We ran r²SCAN on SrN2 (I4/mmm) and found that its unit cell volume (6 atoms) is 90.84 Å³. We ran r²SCAN on Al₄BeNa₈Si₇O₂₄Cl₂ (P-4) and found that its unit cell volume (Z = 1) is 690.9 Å³.